- boron nitride (110) surface (F-43m): r2SCAN VBM depth below vacuum 6.1 eV
- TmSc(BO<sub>3</sub>)<sub>2</sub> (10-14) surface (R-3): r2SCAN (remark: 4f levels left out) VBM depth below vacuum 6.8 eV
- Ba(NO<sub>3</sub>)Cl (001) surface (Pnma), O termination above N, from the bulk band edges: r2SCAN VBM depth below vacuum 7.1 eV
- Ga(SO<sub>4</sub>)F (011) surface (P-1), O termination above S, from the bulk band edges: HSE06 VBM depth below vacuum 11.3 eV
- Sr<sub>6</sub>Mg<sub>2</sub>Sb<sub>2</sub>Te<sub>5</sub> (01-11) surface (P-3m1): r²SCAN+rVV10 VBM depth below vacuum 4.5 eV